First-principles data

1. BiSc8SbTe6 (space group Fmm2, no. 42): HSE06 conventional cell volume 1649 Å³, number of atoms in the cell 64